Calculated properties

When amorphous Zr55Zn40Co5 is calculated with DFT-r2SCAN (remark: a learned potential made the glass), the mass density is 6.97 g/cm³.
We ran r2SCAN+D3(BJ) on ordered NbSe$_{1.25}$S$_{0.25}$Te$_{0.5}$ (P1) and found that its ρ is 6.287 g/cm³, its mean distance to the closest neighbouring atom is 2.577 Å, its a-axis lattice constant is 6.848 Å, its lattice parameter b is 7.003 Å, its unit-cell edge length c is 7.011 Å and its ⟨d$_{NN}$⟩ (Nb site, 6-fold coordination) is 2.635 Å.
When ZnIrF6 (R-3) is calculated with DFT-r2SCAN, the ρ is 6.21 g/cm³, the signed distance to the hull of all other phases (positive above) is -54 meV per atom and the cohesive energy E$_{c}$ is 3.75 eV per atom.
We ran DFT-r2SCAN on KNaBaCu$_{4}$O$_{8}$ (Pmmn) and found that its ρ is 4.16 g/cm³, its signed distance to the hull of all other phases (positive above) is 31 meV per atom and its cohesive energy E$_{c}$ is 4.08 eV per atom.
When Ca6CuAu2Bi3 (Immm) is calculated with DFT-r2SCAN, the ρ is 6.796 g/cm³, the mean distance to the closest neighbouring atom is 3.247 Å, the a-axis lattice constant is 5.339 Å, the lattice parameter b is 7.560 Å, the unit-cell edge length c is 16.04 Å and the average distance from Au to its 8 nearest neighbors is 3.268 Å.
When FrCs$_{5}$H$_{2}$F$_{4}$ (C2/m) is calculated with DFT-r2SCAN, the ρ is 4.612 g/cm³, the mean distance to the closest neighbouring atom is 3.040 Å, the a-axis lattice constant is 22.64 Å, the lattice parameter b is 4.335 Å, the unit-cell edge length c is 7.510 Å and the conventional unit cell angle β is 109.4 degrees.
When glassy Al$_{2}$O$_{3}$–B$_{2}$O$_{3}$–SiO$_{2}$ (49.5 mol% Al$_{2}$O$_{3}$, 37.4 mol% B$_{2}$O$_{3}$, 13.1 mol% SiO$_{2}$) is calculated with r2SCAN+rVV10 (remark: a learned potential made the glass), the mass density is 2.553 g/cm³, the Young's modulus is 92.926 GPa, the average coordination number of the cations is 3.936, the average bond length d$_{avg}$ is 1.657 Å and the ΔE$_{form}$ is -2.896 eV per atom.
We ran r2SCAN+rVV10 on glassy Si$_{0.69}$B$_{0.31}$O$_{1.04}$N$_{0.54}$ (remark: a learned potential made the glass) and found that its mass density is 2.282 g/cm³, its Young's modulus is 87.719 GPa, its average coordination number of the cations is 3.638, its average bond length d$_{avg}$ is 1.605 Å and its ΔE$_{form}$ is -2.120 eV per atom.
We ran r2SCAN+rVV10 on glassy In$_{2}$O$_{3}$–SnO$_{2}$–Ga$_{2}$O$_{3}$–GeO$_{2}$ (33.6 mol% In$_{2}$O$_{3}$, 35.8 mol% SnO$_{2}$, 15.7 mol% Ga$_{2}$O$_{3}$, 14.9 mol% GeO$_{2}$) (remark: a learned potential made the glass) and found that its mass density is 6.316 g/cm³, its Young's modulus is 107.165 GPa, its average coordination number of the cations is 5.455, its average bond length d$_{avg}$ is 2.059 Å and its ΔE$_{form}$ is -1.821 eV per atom.
We ran DFT-PBEsol on ScCoGa$_{2}$Al$_{11}$ (P4mm) and found that its ρ is 3.73 g/cm³, its signed distance to the hull of all other phases (positive above) is 48 meV per atom and its electronic density of states at the Fermi level N(E$_{F}$) is 0.30 per eV per atom.
We ran a learned potential on glassy Si$_{0.54}$Y$_{0.34}$Al$_{0.12}$O$_{1.14}$N$_{0.42}$ and found that its mass density is 3.655 g/cm³, its number density is 77.461 atoms/nm³ and its average coordination number of the cations is 4.922.
We ran DFT-r2SCAN on InBO3 (R32) and found that its ρ is 5.24 g/cm³, its signed distance to the hull of all other phases (positive above) is 84 meV per atom and its cohesive energy E$_{c}$ is 5.63 eV per atom.